Conduction electrons in Ba5Zn2(BO3)4F2 (C2/c, no. 15) was studied in HSE06 with spin–orbit coupling, where its thermoelectric power at 600 K and a carrier density of 1e+18 cm⁻³ equals -508 uV/K, its thermoelectric power at 600 K and a carrier density of 1e+19 cm⁻³ equals -312 uV/K and its thermoelectric power at 600 K and a carrier density of 1e+20 cm⁻³ equals -133 uV/K.
Within r2SCAN with HSE06 band edges, substitutional Mg on the La site (MgLa) in C-type lanthana (at (0, 0, 0) on Wyckoff site 8a, growth optimized to form this defect) is found to have a formation energy in the +2 charge state with the Fermi level at the valence band maximum of 1.16 eV, a formation energy in the +1 charge state with the Fermi level at the valence band maximum of 1.86 eV, a formation energy in the 0 charge state with the Fermi level at the valence band maximum of 3.19 eV and a formation energy in the -1 charge state with the Fermi level at the valence band maximum of 4.18 eV.
YPt4Au8 (I4/mmm, no. 139) was studied in r²SCAN, where its electric field gradient Vzz at Y equals 6.04 ×10²¹ V/m² and its electric field gradient asymmetry η at the yttrium nucleus equals 0.00.
Within r²SCAN, Mg3In7 (C2/m, no. 12) is found to have an elastic stiffness constant C11 of 56.8 GPa, an elastic stiffness constant C12 of 38.0 GPa, an elastic stiffness constant C13 of 39.8 GPa, an elastic stiffness constant C22 of 59.3 GPa, an elastic stiffness constant C23 of 38.5 GPa and an elastic stiffness constant C33 of 61.2 GPa.
Within r²SCAN, Sr3Au4Ga2 (C2/m) is found to have a lightness in the CIE L*a*b* color space of 78, a CIE 1976 a* coordinate of 2, a b* of 4 and a chroma in the CIE L*a*b* colour space of 4.
Substitutional Zr on the Sc site (ZrSc) in AgScS2 (P-3m1, no. 164) was studied in HSE06 (remark: further charges may be stable), where its trap level Et − Ev (+/0) equals 1.90 eV and its trap depth Ec − Et (+/0) equals 0.04 eV.
Within r²SCAN, Pd2AuZn9 (P4/mmm, no. 123) is found to have a spectral width of the indefinite-permittivity range of 0.00 eV and a mean ε2 over 800–2500 nm (interband only, no Drude term) of 17.
Ir3Sn (Pm-3m, no. 221) was studied in PET-OMAD-S (machine-learned potential), where its cell volume per atom equals 15.2 Å^3/atom.